## ScCoGe (Pnma), (101) surface
DFT-r2SCAN results
remark: on (101), nearest to Co
energy of CH4's fragments side by side in r2SCAN: -0.45 eV

## Cu2Sb-type manganese aluminum germanide (P4/nmm, #129), (001)-oriented surface
DFT-r2SCAN results
remark: on (001), C next to Al, H to Ge
energy of CH4's fragments side by side in r2SCAN: 0.21 eV